Calculated properties

formula; space group; case; theory; result
NaCu₃Te₂; C2/m, no. 12; -; HSE06 with spin-orbit coupling; "E_g,dir − E_g (HSE06+SOC) 0.03 eV; spin–orbit lowering of the HSE06 gap E_g 0.06 eV"
NaAuIn₂; Cmcm, no. 63; -; r²SCAN+rVV10; "D_calc 8.23 g/cc; decomposition energy (negative if stable) -46 meV per atom; cohesive energy E_c 2.92 eV per atom; total DOS at the Fermi energy 0.30 per eV per atom"
ScGaN₂; P3m1, no. 156; (112̄0) face, 10.2 Å film; LDA; computed band gap 1.8 eV
Mn11Fe8CoB19; P1; -; r2SCAN; mean atomic volume 8 A^3/atom
2H-VS2; P63/mmc; sheet, 2 layers; PBE+D3(BJ); cleavage energy E_cl 0.6 J m-2
Y₄P₃; Cmmm, no. 65; -; r²SCAN+rVV10; formation energy -1.6 eV per atom
VFeP2S6; C2; at 1 GPa; rVV10; largest on-site spin moment 2.932 Bohr magnetons
Ti₅CrSi₄; P4/m, no. 83; no spin; r2SCAN; mean atomic volume 15 A^3/atom
Cu₄HfS₄; P4̄3m, no. 215; -; r2SCAN; mean atomic volume 18 A^3/atom
NiFeF6; P4/m; -; r²SCAN+U; "magnetic polarization J 0.67 T; magnitude of the spin polarization at the Fermi level 100 %"
Cs₃ZnBr₅; I4/mcm, no. 140; -; HSE06; computed band gap 5.1 eV
WMo₃; P4/mmm, no. 123; -; MACE-MPA-0 (machine-learned potential); mean atomic volume 16 A^3/atom